GaRuO$_4$ [P2$_1$/c] by r2SCAN meta-GGA => conventional cell volume 124.0 Å³, number of formula units Z 2
Si$_2$GeC [P$\bar{4}$m2] by SevenNet-l3i5 (machine-learned potential) => unit cell volume 61.95 Å³, number of atoms in the cell 4, volume per atom 15.49 Å³
Zr$_5$Ir [Cmmm] by HSE06 hybrid DFT => volume of the conventional unit cell 246.8 Å³, number of formula units Z 2
Sr$_2$AuO$_2$I [R$\bar{3}$m] by DFT (PBEsol) => conventional cell volume (hexagonal axes) 436.4 Å³, number of atoms in the cell 18, volume per atom 24.24 Å³
Cs$_4$CaSn$_3$Cl$_{12}$ [Im$\bar{3}$m] by r2SCAN+rVV10 => cell volume V 1326 Å³, number of atoms in the cell 40
AgCu$_2$AsTe$_4$ [I$\bar{4}$2m] by r2SCAN meta-GGA => conventional cell volume (16 atoms) 448.2 Å³, volume per atom 28.01 Å³
Cs$_2$Pt$_5$GaP$_2$ [P4/mmm] by r2SCAN+rVV10 => volume of the unit cell 250.7 Å³, number of atoms in the cell 10
GeTiO$_4$ [C222$_1$] by HSE06 hybrid DFT => volume of the conventional unit cell 510.0 Å³, number of atoms in the cell 24